Sc2SiO5 in I41/amd was studied in PET-MAD-S 1.6 (machine-learned potential), where its elastic constant C44 equals 94.73 GPa, its Poisson's ratio (Hill average) equals 0.274, its longitudinal speed of sound in a polycrystal equals 9.466 km/s, its transverse speed of sound in a polycrystal equals 5.285 km/s and its elastic Debye temperature equals 756.7 K.
Within PET-OMat-S (machine-learned potential), In₅GaP₅As in #156 is found to have an elastic constant C44 of 27.57 GPa, a Poisson's ratio (Hill average) of 0.272, a Vickers hardness (empirical estimate) of 4.719 GPa, a longitudinal speed of sound in a polycrystal of 4.633 km/s, a transverse speed of sound in a polycrystal of 2.594 km/s and an elastic Debye temperature of 290.1 K.
Within PET-OMAD-S (machine-learned potential), SrPtAl2Si in I4mm is found to have an elastic constant C44 of 52.07 GPa, a Poisson's ratio (Hill average) of 0.281, a longitudinal speed of sound in a polycrystal of 4.782 km/s, a transverse speed of sound in a polycrystal of 2.642 km/s and an elastic Debye temperature of 326.5 K.
Within DFT-PBEsol, Mg₂Sn₃S₃Se₂ in #166 is found to have an elastic constant C44 of 42.36 GPa, a Poisson's ratio (Hill average) of 0.289, a longitudinal speed of sound in a polycrystal of 4.646 km/s, a transverse speed of sound in a polycrystal of 2.531 km/s and an elastic Debye temperature of 297.5 K.
HfAuAgZn in #216 was studied in DFT-HSE06, where its elastic constant C44 equals 61.11 GPa and its Poisson's ratio (Hill average) equals 0.397.
Within PET-OMat-S (machine-learned potential), Sc₂PtAg in #123 is found to have an elastic constant C44 of 44.33 GPa, a Poisson's ratio (Hill average) of 0.339, a longitudinal speed of sound in a polycrystal of 4.133 km/s, a transverse speed of sound in a polycrystal of 2.040 km/s and an elastic Debye temperature of 254.3 K.
ordered Ta₀.₅Nb₀.₅W in #225 was studied in DFT-PBEsol, where its elastic constant C44 equals 71.02 GPa, its Poisson's ratio (Hill average) equals 0.354, its longitudinal speed of sound in a polycrystal equals 4.786 km/s, its transverse speed of sound in a polycrystal equals 2.276 km/s and its elastic Debye temperature equals 299.6 K.
Within MACE-MPA-0 (machine-learned potential), NaK3S2 in P-4m2 is found to have an elastic constant C44 of 4.78 GPa, a Poisson's ratio (Hill average) of 0.298, a longitudinal speed of sound in a polycrystal of 3.919 km/s, a transverse speed of sound in a polycrystal of 2.103 km/s and an elastic Debye temperature of 220.2 K.
Within SevenNet-0+D3(BJ) (machine-learned potential), RbBaCO₃F in #187 (remark: doubtful: the cell is unstable against strain in DFT) is found to have an elastic constant C44 of 9.07 GPa, a Poisson's ratio (Hill average) of 0.374, a longitudinal speed of sound in a polycrystal of 3.679 km/s, a transverse speed of sound in a polycrystal of 1.649 km/s and an elastic Debye temperature of 206.3 K.
ordered InTe₀.₅Se₀.₅ in #156 was studied in PET-OMat-S+D3(BJ) (machine-learned potential), where its elastic constant C44 equals 11.51 GPa and its Poisson's ratio (Hill average) equals 0.279.
Ti2Rh2In in P4/mbm was studied in MACE-MPA-0 (machine-learned potential), where its elastic constant C44 equals 51.08 GPa, its Poisson's ratio (Hill average) equals 0.328, its longitudinal speed of sound in a polycrystal equals 5.152 km/s, its transverse speed of sound in a polycrystal equals 2.610 km/s and its elastic Debye temperature equals 342.5 K.
Within PET-MAD-S 1.6 (machine-learned potential), V₂PdAgS₄ in #164 is found to have an elastic constant C44 of 17.36 GPa, a Poisson's ratio (Hill average) of 0.318, a longitudinal speed of sound in a polycrystal of 5.293 km/s, a transverse speed of sound in a polycrystal of 2.734 km/s and an elastic Debye temperature of 357.9 K.
Fe in Fm-3m (at 5 GPa) was studied in DFT (LDA) (remark: doubtful), where its elastic constant C44 equals 289.6 GPa, its Poisson's ratio (Hill average) equals 0.263, its longitudinal speed of sound in a polycrystal equals 8.110 km/s, its transverse speed of sound in a polycrystal equals 4.601 km/s and its elastic Debye temperature equals 719.4 K. Measurements on Fe (Im-3m) at ambient pressure find a Poisson's ratio of 0.279 (polycrystal), a longitudinal speed of sound of 5950 m/s (298 K, electrolytic iron) and a transverse speed of sound of 3240 m/s (293 K). Measurements on Fe (phase not stated) at ambient pressure find a Debye temperature of 466 K (1 to 20 K, calorimetric, low-temperature limit).
Within PET-OMat-S (machine-learned potential), CuGa₃Sb₂Se₂ in #115 is found to have an elastic constant C44 of 34.32 GPa, a Poisson's ratio (Hill average) of 0.277, a longitudinal speed of sound in a polycrystal of 3.998 km/s, a transverse speed of sound in a polycrystal of 2.221 km/s and an elastic Debye temperature of 247.8 K.
Within SOGGA11, IrNiCuAl in #216 is found to have an elastic constant C44 of 110.9 GPa and a Poisson's ratio (Hill average) of 0.355.
ZrNi₂Cu in #139 was studied in SevenNet-0 (machine-learned potential), where its elastic constant C44 equals 33.45 GPa, its Poisson's ratio (Hill average) equals 0.409, its longitudinal speed of sound in a polycrystal equals 4.860 km/s, its transverse speed of sound in a polycrystal equals 1.907 km/s and its elastic Debye temperature equals 269.8 K.
Sn₂CGe in #156 was studied in PET-MAD-S 1.6 (machine-learned potential), where its elastic constant C44 equals 29.88 GPa, its Poisson's ratio (Hill average) equals 0.279, its Vickers hardness (empirical estimate) equals 5.652 GPa, its longitudinal speed of sound in a polycrystal equals 4.461 km/s, its transverse speed of sound in a polycrystal equals 2.472 km/s and its elastic Debye temperature equals 293.4 K.
Ti₄TaAl₅ in #123 was studied in MACE-MPA-0 (machine-learned potential), where its elastic constant C44 equals 113.3 GPa, its Poisson's ratio (Hill average) equals 0.280, its longitudinal speed of sound in a polycrystal equals 6.661 km/s, its transverse speed of sound in a polycrystal equals 3.683 km/s and its elastic Debye temperature equals 482.2 K.
Within EAM (force field), Ti₃Mo₂Cu in #123 is found to have an elastic constant C44 of 87.25 GPa, a Poisson's ratio (Hill average) of 0.300, a longitudinal speed of sound in a polycrystal of 5.844 km/s, a transverse speed of sound in a polycrystal of 3.121 km/s and an elastic Debye temperature of 412.0 K.
TaNbCuAl₃ in #160 was studied in PET-OMAD-S (machine-learned potential), where its elastic constant C44 equals 95.65 GPa, its Poisson's ratio (Hill average) equals 0.222, its longitudinal speed of sound in a polycrystal equals 5.993 km/s, its transverse speed of sound in a polycrystal equals 3.583 km/s and its elastic Debye temperature equals 480.8 K.
Hf₃NbN₄ in #139 was studied in PET-OMAD-S (machine-learned potential), where its elastic constant C44 equals 93.87 GPa, its Poisson's ratio (Hill average) equals 0.269, its longitudinal speed of sound in a polycrystal equals 5.885 km/s, its transverse speed of sound in a polycrystal equals 3.307 km/s and its elastic Debye temperature equals 490.1 K.
Within DFT-PBEsol, InGa3P3Sb in P3m1 is found to have an elastic constant C44 of 30.90 GPa, a Poisson's ratio (Hill average) of 0.271, a Vickers hardness (empirical estimate) of 5.500 GPa, a longitudinal speed of sound in a polycrystal of 4.931 km/s, a transverse speed of sound in a polycrystal of 2.762 km/s and an elastic Debye temperature of 319.9 K.